With DFT-r2SCAN, we obtain for SrHg2Cd9 (I41/amd) a D$_{calc}$ of 8.93 g/cm3, an energy above the convex hull of competing phases of 14 meV atom⁻¹, a cohesive energy E$_{c}$ of 1.19 eV/atom and an electronic density of states at the Fermi level N(E$_{F}$) of 0.23 per eV per atom. Calculations on monoclinic MnZrS$_{3}$ (P2$_{1}$/m) (at a temperature of 600 K) with DFT-r2SCAN yield a lattice thermal conductivity κ$_{L}$ of 2.0 W m-1 K-1, an isotopically pure lattice thermal conductivity of 2.0 W m-1 K-1, a phonon thermal conductivity for a grain size of 100 nm of 1.7 W m-1 K-1, a lattice thermal diffusivity α$_{L}$ of 0.95 mm²/s, a heat capacity at constant volume (C$_{v}$) of 2.15 MJ/(m³ K) and a heat-capacity-weighted anharmonic phonon linewidth as a percentage of frequency of 4.9.